Computed values

With HSE06+SOC, we obtain for conduction electrons in Sr2AlSiP in P21/m, #11 a highest power factor over relaxation time (300 K) of 15 ×10¹⁰ W/(m K² s), a highest power factor over relaxation time (600 K) of 32 ×10¹⁰ W/(m K² s) and a highest power factor over relaxation time (900 K) of 45 ×10¹⁰ W/(m K² s).

With r2SCAN+SOC, we obtain for conduction electrons in La3ONSe2 in C2/m, #12 a highest power factor over relaxation time (300 K) of 8.5 ×10¹⁰ W/(m K² s), a highest power factor over relaxation time (600 K) of 21 ×10¹⁰ W/(m K² s) and a highest power factor over relaxation time (900 K) of 30 ×10¹⁰ W/(m K² s).

With HSE06+SOC, we obtain for mobile holes (h⁺) in ReP3 in Pnma, #62 a highest power factor over relaxation time (with a coefficient of at least 100 microvolt per K, 300 K) of 2.6 ×10¹⁰ W/(m K² s) and a highest power factor over relaxation time (with a coefficient of at least 100 microvolt per K, 600 K) of 11 ×10¹⁰ W/(m K² s).

Calculations on mobile holes (h⁺) in Mg(HSeO3)2 in P21/c, #14 with HSE06+SOC (remark: The holes are so heavy that they may hop rather than move in bands, which the calculation assumes) yield a highest power factor over relaxation time (300 K) of 9.9 ×10¹⁰ W/(m K² s), a highest power factor over relaxation time (600 K) of 9.2 ×10¹⁰ W/(m K² s) and a highest power factor over relaxation time (900 K) of 7.8 ×10¹⁰ W/(m K² s).

Calculations on electrons in InAs3O9 in Cc with r2SCAN+SOC yield a highest power factor over relaxation time (300 K) of 2.8 ×10¹⁰ W/(m K² s), a highest power factor over relaxation time (600 K) of 7.8 ×10¹⁰ W/(m K² s) and a highest power factor over relaxation time (900 K) of 14 ×10¹⁰ W/(m K² s).

Calculations on mobile holes (h⁺) in YPdAs in Pnma, #62 with r2SCAN+SOC (remark: The undoped crystal's own electrons and holes change the coefficient by 10 μV/K or more up to 10¹⁹ per cm³ at 300 K, up to 10²⁰ at 600 K and up to 10²⁰ at 900 K, and the second set's often at heavier doping and lower temperature too. Those values, of which some even have their sign reversed, hang on the gap, and on giving electrons and holes the same relaxation time. r2SCAN can close a real gap. HSE06 gives these bands a gap of 0.02 eV) yield a highest power factor over relaxation time (300 K) of 5.5 ×10¹⁰ W/(m K² s), a highest power factor over relaxation time (600 K) of 6.1 ×10¹⁰ W/(m K² s) and a highest power factor over relaxation time (900 K) of 8.5 ×10¹⁰ W/(m K² s).

With HSE06+SOC, we obtain for holes in Ag2ZnSnS4 in I-4 a highest power factor over relaxation time (300 K) of 11 ×10¹⁰ W/(m K² s), a highest power factor over relaxation time (600 K) of 33 ×10¹⁰ W/(m K² s) and a highest power factor over relaxation time (900 K) of 52 ×10¹⁰ W/(m K² s).

Calculations on electrons in CsPt2Se3 in R-3m with r2SCAN+SOC (remark: The undoped crystal's own electrons and holes change the coefficient by 10 μV/K or more up to 10¹⁸ per cm³ at 900 K, and the second set's often at heavier doping and lower temperature too. Those values hang on the gap, and on giving electrons and holes the same relaxation time. r2SCAN usually makes a gap too narrow. HSE06 gives these bands a gap of 1.59 eV) yield a highest power factor over relaxation time (300 K) of 9.9 ×10¹⁰ W/(m K² s), a highest power factor over relaxation time (600 K) of 25 ×10¹⁰ W/(m K² s) and a highest power factor over relaxation time (900 K) of 38 ×10¹⁰ W/(m K² s).

With r2SCAN+SOC, we obtain for conduction electrons in La2ScRhO6 in P21/c, #14 a highest power factor over relaxation time (300 K) of 26 ×10¹⁰ W/(m K² s), a highest power factor over relaxation time (600 K) of 52 ×10¹⁰ W/(m K² s) and a highest power factor over relaxation time (900 K) of 68 ×10¹⁰ W/(m K² s).

With r2SCAN+SOC, we obtain for mobile holes (h⁺) in Ba3Si4P6 in P21/m, #11 (remark: The undoped crystal's own electrons and holes change the coefficient by 10 μV/K or more up to 10¹⁹ per cm³ at 900 K, and the second set's often at heavier doping and lower temperature too. Those values hang on the gap, and on giving electrons and holes the same relaxation time. r2SCAN usually makes a gap too narrow. HSE06 gives these bands a gap of 1.08 eV) a highest power factor over relaxation time (with a coefficient of at least 100 microvolt per K, 300 K) of 3.3 ×10¹⁰ W/(m K² s).

With HSE06+SOC, we obtain for conduction electrons in chalcopyrite LiInTe2 a highest power factor over relaxation time (300 K) of 9.8 ×10¹⁰ W/(m K² s), a highest power factor over relaxation time (600 K) of 29 ×10¹⁰ W/(m K² s) and a highest power factor over relaxation time (900 K) of 46 ×10¹⁰ W/(m K² s).

With r2SCAN+SOC, we obtain for electrons in NaHSO4 in P21/c a highest power factor over relaxation time (300 K) of 3.1 ×10¹⁰ W/(m K² s), a highest power factor over relaxation time (600 K) of 8.6 ×10¹⁰ W/(m K² s) and a highest power factor over relaxation time (900 K) of 16 ×10¹⁰ W/(m K² s).

Calculations on electrons in Ag2ZnSnTe2S2 in Fmm2 with HSE06+SOC yield a highest power factor over relaxation time (300 K) of 2.9 ×10¹⁰ W/(m K² s), a highest power factor over relaxation time (600 K) of 11 ×10¹⁰ W/(m K² s) and a highest power factor over relaxation time (900 K) of 22 ×10¹⁰ W/(m K² s).

Calculations on mobile holes (h⁺) in BaCO3 in R3m, #160 with r2SCAN+SOC yield a highest power factor over relaxation time (300 K) of 9.3 ×10¹⁰ W/(m K² s), a highest power factor over relaxation time (600 K) of 25 ×10¹⁰ W/(m K² s) and a highest power factor over relaxation time (900 K) of 34 ×10¹⁰ W/(m K² s).

Calculations on mobile holes (h⁺) in LaAgZnAs2 in P3m1, #156 with r2SCAN+SOC (remark: The undoped crystal's own electrons and holes change the coefficient by 10 μV/K or more up to 10¹⁸ per cm³ at 600 K and up to 10¹⁹ at 900 K, and the second set's often at heavier doping and lower temperature too. Those values hang on the gap, and on giving electrons and holes the same relaxation time. r2SCAN usually makes a gap too narrow. HSE06 gives these bands a gap of 0.71 eV) yield a highest power factor over relaxation time (with a coefficient of at least 100 microvolt per K, 300 K) of 5.1 ×10¹⁰ W/(m K² s) and a highest power factor over relaxation time (with a coefficient of at least 100 microvolt per K, 600 K) of 22 ×10¹⁰ W/(m K² s).

With r2SCAN+SOC, we obtain for holes in Ba3YRhO6 in R-3c (remark: The holes are so heavy that they may hop rather than move in bands, which the calculation assumes) a highest power factor over relaxation time (300 K) of 6.6 ×10¹⁰ W/(m K² s), a highest power factor over relaxation time (600 K) of 7.0 ×10¹⁰ W/(m K² s) and a highest power factor over relaxation time (900 K) of 7.5 ×10¹⁰ W/(m K² s).